Computed values

r²SCAN gives EuAmO4 (space group R-3m) a unit cell volume (hexagonal axes) of 233.8 Å³ and a number of formula units Z of 3. r²SCAN predicts that Zr3O (space group R32) has a cell volume (hexagonal axes) of 863.0 Å³, a number of formula units Z of 12 and a volume per atom of 17.98 Å³.